We ran BEEF-vdW on ordered GeS0.5SeTe0.5 (P3m1) (remark: doubtful: it relaxed to a cell whose proportions differ from the given one's by over 8%) and found that its density of electronic states g(E) within roughly 0.2 eV on either side of the Fermi level is 0.516 states/eV per atom.
When ordered Zr0.5Ti0.5Te2 (C2/m) is calculated with r2SCAN+D3(BJ), the density of electronic states g(E) within roughly 0.2 eV on either side of the Fermi level is 0.317 states/eV per atom.
We ran DFT (LDA) on Au7Pb (Fm-3m) (remark: doubtful) and found that its density of electronic states g(E) within roughly 0.2 eV on either side of the Fermi level is 0.345 states/eV per atom.
When the (001) facet of Ca4In2O (I41/amd) (6.8 Å film) is calculated with vdW-DF-cx (remark: doubtful), the density of electronic states g(E) within roughly 0.2 eV on either side of the Fermi level is 0.819 states/eV per atom.
We ran optB88-vdW on Cu2Al7 (P-31m) (on the lattice of Ag2Al7) (remark: doubtful) and found that its density of electronic states g(E) within roughly 0.2 eV on either side of the Fermi level is 0.362 states/eV per atom.
We ran DFT-PBEsol on Ni5Ag (P4/mmm) (on the lattice of Pd5Ag) (remark: doubtful: a control may not isolate what it is meant to, or may not be quite as described) and found that its density of electronic states g(E) within roughly 0.2 eV on either side of the Fermi level is 1.717 states/eV per atom, its spin polarization P close to the Fermi level is -78.80 % and its max. atomic spin moment m_s is 0.728 μ_B.
When NbF4 (I4/mmm) (-1% uniaxial strain along [100]) is calculated with DFT-HSE06, the density of electronic states g(E) within roughly 0.2 eV on either side of the Fermi level is 0.249 states/eV per atom.
We ran DFT-PBEsol on CsRb2RhO4 (I-4m2) (-1% uniaxial strain along [001]) and found that its density of electronic states g(E) within roughly 0.2 eV on either side of the Fermi level is 0.497 states/eV per atom, its spin polarization P close to the Fermi level is 99.31 %, its max. atomic spin moment m_s is 0.899 μ_B, its strain energy per atom is 0.304 meV per atom and its uniaxial normal stress (compression negative) is -0.332 GPa.